| Crystal | Symmetry | Theory | Result |
|---|---|---|---|
| Be2MnF6 (beryllium manganese fluoride) | C2/c | r²SCAN+U | magnitude of e²qQ/h at the Mn site 16.0 MHz; Mn NQR frequency ν_NQR (highest line) 4.37 MHz |
| ordered Sr0.5Ca0.5F2 | P4/mmm | DFT (r2SCAN) | magnitude of e²qQ/h at the Ca site 0.719 MHz; Ca NQR frequency ν_NQR (highest line) 0.154 MHz; main component Vzz of the EFG tensor at F 1.10 ×10²¹ V/m²; ηQ(F) 0.99 |
| LiNiIrF6 (lithium nickel iridium fluoride) | P42nm | r²SCAN+U | magnitude of e²qQ/h at the Ni site 3.44 MHz; Ni NQR frequency ν_NQR (highest line) 1.75 MHz |
| Pd6ZnSb (palladium zinc antimonide) | P4/mmm | DFT (r2SCAN) | magnitude of e²qQ/h at the Sb site 10.7 MHz; Sb NQR frequency ν_NQR (highest line) 3.22 MHz |
| O12Sc2Si3Sr3 | Ia-3d | DFT (r2SCAN) | magnitude of e²qQ/h at the O site 3.90 MHz; O NQR frequency ν_NQR (highest line) 1.15 MHz |
| Rb3Sb2ScTe6 | C2/m | r²SCAN+rVV10 | magnitude of e²qQ/h at the Sb site 9.91 MHz; Sb NQR frequency ν_NQR (highest line) 2.97 MHz |
| Br4Cl2Cs2Se | I4/mmm | r²SCAN+rVV10 | magnitude of e²qQ/h at the Cl site 42.7 MHz; Cl NQR frequency ν_NQR (highest line) 21.3 MHz |
| NdMoReO8 (neodymium molybdenum rhenium oxide) | P21/c | DFT (r2SCAN) | magnitude of e²qQ/h at the Re site 99.2 MHz; Re NQR frequency ν_NQR (highest line) 29.0 MHz |
| Sr2CaNpN4 (strontium calcium neptunium nitride) | Fmm2 | DFT (r2SCAN) | magnitude of e²qQ/h at the Ca site 10.4 MHz; Ca NQR frequency ν_NQR (highest line) 2.22 MHz |
| Na4PuMo4O16 (sodium plutonium molybdenum oxide) | I41/a | r²SCAN+U | magnitude of e²qQ/h at the Mo site 2.12 MHz; Mo NQR frequency ν_NQR (highest line) 0.562 MHz |
| BBaBiO4 | C2/m | DFT (r2SCAN) | magnitude of e²qQ/h at the Bi site 886 MHz; Bi NQR frequency ν_NQR (highest line) 146 MHz; main component Vzz of the EFG tensor at B 3.07 ×10²¹ V/m²; ηQ(B) 0.00; magnitude of e²qQ/h at the B site 3.01 MHz; B NQR frequency ν_NQR (highest line) 1.51 MHz |
| C12H36Cl3CrO6S6 | R-3 | r²SCAN+rVV10 | magnitude of e²qQ/h at the O site 10.3 MHz; O NQR frequency ν_NQR (highest line) 3.06 MHz; main component Vzz of the EFG tensor at S -21.5 ×10²¹ V/m²; ηQ(S) 0.57; magnitude of e²qQ/h at the S site 36.1 MHz; S NQR frequency ν_NQR (highest line) 19.0 MHz |
| ordered Ba0.5Sr0.5Au2 | Immm | DFT (r2SCAN) | magnitude of e²qQ/h at the Sr site 8.19 MHz; Sr NQR frequency ν_NQR (highest line) 1.31 MHz |
| Zr2TaTe6 (zirconium tantalum telluride) | C2/m | r²SCAN+rVV10 | magnitude of e²qQ/h at the Ta site 1306 MHz; Ta NQR frequency ν_NQR (highest line) 274 MHz |
| CaLaY2As4 (calcium lanthanum yttrium arsenide) | P2/m | r²SCAN+rVV10 | magnitude of e²qQ/h at the La site 5.95 MHz; La NQR frequency ν_NQR (highest line) 1.20 MHz |
| Sc3CoAl intermetallic | C2/m | DFT (r2SCAN) | magnitude of e²qQ/h at the Al site 4.79 MHz; Al NQR frequency ν_NQR (highest line) 1.35 MHz |
| CaLaY2Bi4 | P2/m | r²SCAN+rVV10 | magnitude of e²qQ/h at the La site 2.50 MHz; La NQR frequency ν_NQR (highest line) 0.536 MHz |
| Y5Co2B6 (yttrium cobalt boride) | R-3m | DFT (r2SCAN) | magnitude of e²qQ/h at the B site 0.486 MHz; B NQR frequency ν_NQR (highest line) 0.245 MHz |
| RbNiScF6 (rubidium nickel scandium fluoride) | Imma | r²SCAN+U | magnitude of e²qQ/h at the Ni site 15.0 MHz; Ni NQR frequency ν_NQR (highest line) 7.51 MHz; main component Vzz of the EFG tensor at Sc 2.50 ×10²¹ V/m²; ηQ(Sc) 0.81; magnitude of e²qQ/h at the Sc site 13.3 MHz; Sc NQR frequency ν_NQR (highest line) 2.65 MHz |
| LaSc2MgPd4 intermetallic | R-3m | DFT (r2SCAN) | magnitude of e²qQ/h at the Sc site 18.1 MHz; Sc NQR frequency ν_NQR (highest line) 3.89 MHz; main component Vzz of the EFG tensor at Mg -0.29 ×10²¹ V/m²; ηQ(Mg) 0.00; magnitude of e²qQ/h at the Mg site 1.40 MHz; Mg NQR frequency ν_NQR (highest line) 0.420 MHz |
| CuHg2AlS4 (copper mercury aluminum sulfide) | I-4 | DFT (r2SCAN) | magnitude of e²qQ/h at the Al site 1.00 MHz; Al NQR frequency ν_NQR (highest line) 0.301 MHz; main component Vzz of the EFG tensor at S -3.63 ×10²¹ V/m²; ηQ(S) 0.13; magnitude of e²qQ/h at the S site 6.09 MHz; S NQR frequency ν_NQR (highest line) 3.05 MHz |
| BaSrCdSb2 (barium strontium cadmium antimonide) | Cmc21 | r²SCAN+rVV10 | magnitude of e²qQ/h at the Sr site 18.4 MHz; Sr NQR frequency ν_NQR (highest line) 3.05 MHz; main component Vzz of the EFG tensor at Cd 4.34 ×10²¹ V/m²; ηQ(Cd) 0.84 |
| BaSr2Ag6 intermetallic | P6/mmm | DFT (r2SCAN) | magnitude of e²qQ/h at the Sr site 6.17 MHz; Sr NQR frequency ν_NQR (highest line) 1.03 MHz; main component Vzz of the EFG tensor at Ag 8.32 ×10²¹ V/m²; ηQ(Ag) 0.34 |
| C10H8F3NO | P-1 | r²SCAN+rVV10 | magnitude of e²qQ/h at the N site 3.63 MHz; N NQR frequency ν_NQR (highest line) 2.77 MHz |